{"compound": "B20 MnGe", "method": "DFT (r2SCAN)", "unit cell volume (8 atoms) [Å³]": 114.5}
{"compound": "WMoS₄", "space_group": "P-6m2", "method": "BEEF-vdW", "unit cell volume [Å³]": 117.1, "number of formula units Z": 1}
{"compound": "Tb₁₀Ru₃Fe₃Ga₄", "space_group": "R3", "method": "DFT (PBE)", "volume of the conventional unit cell (hexagonal axes) [Å³]": 1295, "number of atoms in the cell": 60}
{"compound": "IrPd₃GeSi₃", "space_group": "Pm", "method": "optB88-vdW", "unit cell volume (8 atoms) [Å³]": 125.3}
{"compound": "SrTiAsF", "space_group": "P4/nmm", "method": "r²SCAN+U", "cell volume V [Å³]": 161.9, "number of formula units Z": 2}
{"compound": "Zr₅Al₂C₃", "space_group": "R-3m", "method": "PET-MAD-S 1.6 (machine-learned potential)", "unit cell volume (hexagonal axes, Z = 3) [Å³]": 497.1}
{"compound": "RbBa2USe5", "space_group": "Immm", "method": "r²SCAN+rVV10", "cell volume [Å³]": 643.7, "number of formula units Z": 2, "volume per atom [Å³]": 35.76}
{"compound": "PuGeF₆", "space_group": "Fm-3m", "method": "DFT (r2SCAN)", "unit-cell volume (32 atoms) [Å³]": 667.5}
{"compound": "HfNF", "space_group": "Pbcm", "method": "DFT (r2SCAN)", "unit cell volume [Å³]": 150.2, "number of formula units Z": 4, "volume per atom [Å³]": 12.52}
{"compound": "SrCd₃O₄", "space_group": "Cmmm", "method": "DFT (r2SCAN)", "conventional cell volume [Å³]": 222.9, "number of formula units Z": 2}
{"compound": "IrTi₇", "space_group": "Fmmm", "method": "DFT (PBEsol)", "unit cell volume [Å³]": 511.8, "number of atoms in the cell": 32, "volume per atom [Å³]": 15.99}
{"compound": "YMn₁₆Ga₁₂", "space_group": "I-43m", "method": "DFT (PBE)", "unit cell volume (58 atoms) [Å³]": 852.6}
{"compound": "Cs₂SnSe₃", "space_group": "C2/m", "method": "DFT (LDA)", "unit cell volume [Å³]": 890.6, "number of formula units Z": 4}
{"compound": "Co₂Ni₄Cu", "space_group": "R-3m", "method": "DFT (r2SCAN)", "unit cell volume (hexagonal axes, Z = 3) [Å³]": 224.7}
{"compound": "Te₂Se", "space_group": "C2", "method": "rev-vdW-DF2", "cell volume (6 atoms) [Å³]": 180.8}
{"compound": "Cd₂P₂O₇", "space_group": "P-1", "method": "hybrid DFT (HSE06)", "cell volume V (22 atoms) [Å³]": 277.0}